Calculated properties

Al2MgSe4 in I-4, holes
functional: HSE06 + spin-orbit coupling
Seebeck coefficient at 300 K (doping 1e+18 per cm³): 635 μV/K
Seebeck coefficient at 300 K (doping 1e+19 per cm³): 438 μV/K
Seebeck coefficient at 300 K (doping 1e+20 per cm³): 250 μV/K
Seebeck coefficient at 300 K (doping 1e+21 per cm³): 106 μV/K

TaCu3TeSe2S in Cm, CB electrons
functional: r²SCAN + spin-orbit coupling
Seebeck coefficient at 300 K (doping 1e+18 per cm³): -627 μV/K
Seebeck coefficient at 300 K (doping 1e+19 per cm³): -429 μV/K
Seebeck coefficient at 300 K (doping 1e+20 per cm³): -237 μV/K
Seebeck coefficient at 300 K (doping 1e+21 per cm³): -76 μV/K

bridgmanite (MgSiO3) in Pnma, holes
functional: r²SCAN + spin-orbit coupling
Seebeck coefficient at 300 K (doping 1e+18 per cm³): 694 μV/K
Seebeck coefficient at 300 K (doping 1e+19 per cm³): 496 μV/K
Seebeck coefficient at 300 K (doping 1e+20 per cm³): 304 μV/K
Seebeck coefficient at 300 K (doping 1e+21 per cm³): 146 μV/K

sodium lanthanum sulfate in P-1, holes
functional: HSE06 + spin-orbit coupling
remark: The holes are so heavy that they may hop rather than move in bands, which the calculation assumes
Seebeck coefficient at 300 K (doping 1e+18 per cm³): 723 μV/K
Seebeck coefficient at 300 K (doping 1e+19 per cm³): 525 μV/K
Seebeck coefficient at 300 K (doping 1e+20 per cm³): 326 μV/K
Seebeck coefficient at 300 K (doping 1e+21 per cm³): 129 μV/K

Cs2AgBiCl6 double perovskite in Fm-3m, electrons
functional: r²SCAN + spin-orbit coupling
Seebeck coefficient at 300 K (doping 1e+18 per cm³): -544 μV/K
Seebeck coefficient at 300 K (doping 1e+19 per cm³): -351 μV/K
Seebeck coefficient at 300 K (doping 1e+20 per cm³): -182 μV/K
Seebeck coefficient at 300 K (doping 1e+21 per cm³): -51 μV/K

AlNb3P6O24 in R3, holes
functional: HSE06 + spin-orbit coupling
remark: The holes are so heavy that they may hop rather than move in bands, which the calculation assumes
Seebeck coefficient at 300 K (doping 1e+18 per cm³): 720 μV/K
Seebeck coefficient at 300 K (doping 1e+19 per cm³): 522 μV/K
Seebeck coefficient at 300 K (doping 1e+20 per cm³): 328 μV/K
Seebeck coefficient at 300 K (doping 1e+21 per cm³): 155 μV/K

aluminum arsenate in I-4, holes
functional: HSE06 + spin-orbit coupling
remark: The holes are so heavy that they may hop rather than move in bands, which the calculation assumes
Seebeck coefficient at 300 K (doping 1e+18 per cm³): 892 μV/K
Seebeck coefficient at 300 K (doping 1e+19 per cm³): 693 μV/K
Seebeck coefficient at 300 K (doping 1e+20 per cm³): 495 μV/K
Seebeck coefficient at 300 K (doping 1e+21 per cm³): 297 μV/K

magnesium fluorosulfate in P-3, CB electrons
functional: HSE06 + spin-orbit coupling
Seebeck coefficient at 300 K (doping 1e+18 per cm³): -424 μV/K
Seebeck coefficient at 300 K (doping 1e+19 per cm³): -232 μV/K
Seebeck coefficient at 300 K (doping 1e+20 per cm³): -79 μV/K

aluminum fluoride in Pm-3m, CB electrons
functional: r²SCAN + spin-orbit coupling
Seebeck coefficient at 300 K (doping 1e+18 per cm³): -421 μV/K
Seebeck coefficient at 300 K (doping 1e+19 per cm³): -229 μV/K
Seebeck coefficient at 300 K (doping 1e+20 per cm³): -77 μV/K

ordered Ga0.75Al0.25N in Pm, holes
functional: HSE06 + spin-orbit coupling
Seebeck coefficient at 300 K (doping 1e+18 per cm³): 586 μV/K
Seebeck coefficient at 300 K (doping 1e+19 per cm³): 391 μV/K
Seebeck coefficient at 300 K (doping 1e+20 per cm³): 214 μV/K
Seebeck coefficient at 300 K (doping 1e+21 per cm³): 86 μV/K

SbTe in P-3m1, holes
functional: r²SCAN + spin-orbit coupling
remark: The undoped crystal's own electrons and holes change the coefficient by 10 μV/K or more up to 10¹⁹ per cm³ at 300 K, up to 10²⁰ at 600 K and up to 10²⁰ at 900 K, and the second set's often at heavier doping and lower temperature too. Those values hang on the overlap, and on giving electrons and holes the same relaxation time. r2SCAN can close a real gap. HSE06 gives these bands no gap
Seebeck coefficient at 300 K (doping 1e+18 per cm³): 72 μV/K
Seebeck coefficient at 300 K (doping 1e+19 per cm³): 76 μV/K
Seebeck coefficient at 300 K (doping 1e+20 per cm³): 58 μV/K

CTAS (CTAS), CB electrons
functional: r²SCAN + spin-orbit coupling
remark: The electrons are so heavy that they may hop rather than move in bands, which the calculation assumes
Seebeck coefficient at 300 K (doping 1e+18 per cm³): -777 μV/K
Seebeck coefficient at 300 K (doping 1e+19 per cm³): -578 μV/K
Seebeck coefficient at 300 K (doping 1e+20 per cm³): -380 μV/K
Seebeck coefficient at 300 K (doping 1e+21 per cm³): -177 μV/K

LiCa4B3N6 in Im-3m, holes
functional: HSE06 + spin-orbit coupling
Seebeck coefficient at 300 K (doping 1e+18 per cm³): 558 μV/K
Seebeck coefficient at 300 K (doping 1e+19 per cm³): 361 μV/K
Seebeck coefficient at 300 K (doping 1e+20 per cm³): 177 μV/K
Seebeck coefficient at 300 K (doping 1e+21 per cm³): 51 μV/K

CuBiP2Se6 in R-3, CB electrons
functional: r²SCAN + spin-orbit coupling
remark: The undoped crystal's own electrons and holes change the coefficient by 10 μV/K or more up to 10¹⁸ per cm³ at 900 K, and the second set's often at heavier doping and lower temperature too. Those values hang on the gap, and on giving electrons and holes the same relaxation time. r2SCAN usually makes a gap too narrow
Seebeck coefficient at 300 K (doping 1e+18 per cm³): -391 μV/K
Seebeck coefficient at 300 K (doping 1e+19 per cm³): -217 μV/K
Seebeck coefficient at 300 K (doping 1e+20 per cm³): -128 μV/K
Seebeck coefficient at 300 K (doping 1e+21 per cm³): -40 μV/K

halite (sodium chloride), CB electrons
functional: r²SCAN + spin-orbit coupling
Seebeck coefficient at 300 K (doping 1e+18 per cm³): -378 μV/K
Seebeck coefficient at 300 K (doping 1e+19 per cm³): -190 μV/K
Seebeck coefficient at 300 K (doping 1e+20 per cm³): -57 μV/K

RhAgSe2 in R-3m, holes
functional: r²SCAN + spin-orbit coupling
remark: The undoped crystal's own electrons and holes change the coefficient by 10 μV/K or more up to 10¹⁸ per cm³ at 300 K, up to 10²⁰ at 600 K and up to 10²⁰ at 900 K, and the second set's often at heavier doping and lower temperature too. Those values, of which some even have their sign reversed, hang on the gap, and on giving electrons and holes the same relaxation time. r2SCAN usually makes a gap too narrow. HSE06 gives these bands a gap of 0.70 eV
Seebeck coefficient at 300 K (doping 1e+18 per cm³): 523 μV/K
Seebeck coefficient at 300 K (doping 1e+19 per cm³): 421 μV/K
Seebeck coefficient at 300 K (doping 1e+20 per cm³): 229 μV/K
Seebeck coefficient at 300 K (doping 1e+21 per cm³): 70 μV/K